Crystal  Space group  System  measured  Functional  Remark  Result
ScMg2Pd3  Cmmm  -  -  r2SCAN  -  unscreened plasma energy of the conduction electrons 5.25 eV; lowest principal unscreened plasma frequency 4.13 eV; lowest plasmon energy 9.11 eV; −ε1/ε2 at 633 nm 0.91; solar absorptance of an opaque sample 32 %; visible light transmittance of a 10 nm film 43 %
ScAuAl4Ge2  R-3m  -  -  r2SCAN  -  CIE 1976 lightness 78; a* (CIELAB colour) -3; CIELAB b* 3; C* (CIELAB color) 4
LiVO2  C2/m  -  -  r2SCAN+U and HSE06  -  highest infrared-active longitudinal optical mode frequency 718 1/cm
CdI2-type vanadium dichloride  -  -  formation enthalpy -452 kJ/mol (298 K)  r2SCAN  -  E_form -1.72 eV/atom
Ta2ZnGa3  R-3m  -  -  LDA  -  DOS within ~0.2 eV of EF 0.236 states/eV per atom
TlRe3S4Cl2  P-1  -  -  r2SCAN+rVV10  -  elastic constant C24 1.2 GPa; elastic constant C25 0.4 GPa; elastic constant C26 1.6 GPa; elastic constant C34 1.6 GPa; elastic constant C35 2.1 GPa; elastic constant C36 4.0 GPa
In2CrVO6  R3  -  -  r2SCAN+U  -  elastic constant C15 -13.5 GPa
bismuth copper oxyselenide (BiCuOSe)  P4/nmm  vacant Se site  -  r2SCAN with HSE06 band edges  further charges may be stable  transition level (2+/0) above Ev 0.75 eV; transition level (2+/0) below Ec 0.38 eV
ordered ScTe0.5Se0.5  R-3m  -  -  r2SCAN  -  V/N 22.9 Å³/atom
WRh6Zn5  Cmmm  -  -  r2SCAN  -  interband imaginary permittivity ε″ at 0.5 eV 48; interband imaginary permittivity ε″ at 0.75 eV 37; interband imaginary permittivity ε″ at 1 eV 34; interband imaginary permittivity ε″ at 1.25 eV 28; interband imaginary permittivity ε″ at 1.5 eV 25; interband imaginary permittivity ε″ at 2 eV 26
La5PdTe4  I4/mmm  -  -  r2SCAN+rVV10  -  number of electrons in occupied 5d states per La atom 2.1; EF-referenced center of mass of the occupied La 5d partial DOS -2.72 eV; number of electrons in occupied 4f states per La atom 0.2; EF-referenced center of mass of the occupied La 4f partial DOS -2.23 eV; number of electrons in occupied 4d states per Pd atom 9.2; EF-referenced center of mass of the occupied Pd 4d partial DOS -3.34 eV
Sc2Co3Al  P63/mmc  -  -  r2SCAN  -  magnetic moment per atom 0.61 μB/atom
LiIn2AsSe2  I-4m2  -  -  HSE06  -  calculated band gap 1.46 eV
Y4GeSe3  I4/mmm  -  -  r2SCAN  metallic, and in good metals electrons carry most of the heat  bulk/shear modulus ratio 1.56; speed of longitudinal sound waves 5.08 km/s; shear wave velocity 2.99 km/s; mean acoustic wave velocity 3.31 km/s; Debye temperature (ΘD) 340 K; κL,min 0.73 W/(m·K)
θ-aluminium oxide  -  -  -  r2SCAN  -  elastic constant C46 22.7 GPa
Hf2TiNi4Sb4  I-42m  -  -  r2SCAN  -  NLO coefficient d_powder 94.5 pm/V; d_max for E(2ω) ∥ E(ω) 129 pm/V; Miller δ 0.018 pm/V
Mg8Cu2Ag  C2/m  -  -  r2SCAN  -  hyperbolic bandwidth 0.00 eV; avg. Im ε_inter for λ from 800 to 2500 nm 47
TiSbSe4  C2/m  -  -  r2SCAN+D3(BJ)  -  DOS within ~0.2 eV of EF 0.346 states/eV per atom
V4O5F7  P1  -  -  HSE06  -  largest sphere-integrated V moment magnitude 0.79 Bohr magnetons; largest sphere-integrated O moment magnitude 0.13 Bohr magnetons
Ca2Pt2Al3Sn  Cm  -  -  r2SCAN  -  CIE 1976 lightness 74; a* (CIELAB colour) 0.00; CIELAB b* -1; C* (CIELAB color) 1
Pd5AuSb  P4/mmm  -  -  r2SCAN  -  Pd 4d PDOS at EF (states/eV/Pd atom) 0.33; Au 5d PDOS at EF (states/eV/Au atom) 0.25; Sb 5s PDOS at EF (states/eV/Sb atom) 0.087; Sb 5p PDOS at EF (states/eV/Sb atom) 0.48
fergusonite gadolinium niobate  -  (110) surface, top layer GdO, then O, from the bulk band edges  -  r2SCAN  -  CBM depth below vacuum 1.45 eV
La5Si2O12  C2/m  -  -  HSEsol  -  DOS within ~0.4 eV of EF 0.345 states/eV per atom
Ni6IrCu2  C2/m  -  -  r2SCAN  -  μ_0M_s 0.45 T; spin polarization at the Fermi level -65 %
MgZnSnSe4  I-4  electrons  -  r2SCAN with spin–orbit coupling  -  S (600 K, doping 1e+18 cm⁻³) -395 μV/K; S (600 K, doping 1e+19 cm⁻³) -208 μV/K; S (600 K, doping 1e+20 cm⁻³) -90 μV/K
AuInTe2  P1  +0.8% (001) biaxial strain  -  DSH  -  calculated band gap 1.64 eV
C13H9BrO  P-1  -  -  r2SCAN+rVV10  -  hull distance 209 meV atom⁻¹; crystal binding energy relative to isolated atoms 5.28 eV/atom; density ρ 1.73 g cm⁻³
xenotime yttrium orthophosphate  -  C-on-O substitution  -  r2SCAN with HSE06 band edges  further charges may be stable  number of unpaired spins in charge state +4 0.00; number of unpaired spins in charge state +2 0.00; number of unpaired spins in charge state 0 2; number of unpaired spins in charge state -1 1; number of unpaired spins in charge state -2 0.00
Sr3Ga2P4  C2/c  O on P's site, site 8f at 0.16 0.08 0.58, in the growth that favours it most  -  r2SCAN with HSE06 band edges  -  charge-state +1 formation energy (EF at the VB maximum) 0.60 eV; charge-state -1 formation energy (EF at the VB maximum) 2.82 eV
YbGaGe  P63/mmc  -  -  r2SCAN  -  size of the Ge NMR quadrupolar coupling CQ 17.2 MHz; max. NQR freq. (Ge) 2.87 MHz
gamma′-TiCo3  -  -  -  r2SCAN  -  μ_0M_s 0.71 T; spin polarization at the Fermi level -93 %
P63/mcm Zr5Si3(0001) on Fm-3m Au(111)  -  -  -  r2SCAN+rVV10  -  ideal work of separation 3.41 J/m²; minimum distance across the interface d_min 2.51 Å; contact potential -2.51 eV